With HSE06, we obtain for monoclinic V6O13 (C2/m) a unit cell volume (38 atoms) of 432.1 Å³.